DFT results

With r2SCAN+rVV10, we obtain for a W(111) contact to monolayer Bi2Te3 an ideal work of separation (unrelaxed) of 2.670 J m-2, an interfacial separation d_int of 1.278 Å, a WF of the contact of 4.236 eV and a vacuum-level shift ΔE_vac upon sheet adsorption of 0.239 eV.
With r2SCAN, we obtain for TaW2Si2C5 in No. 156 (remark: without LO-TO splitting) a top zone-centre optical mode of 776 1/cm.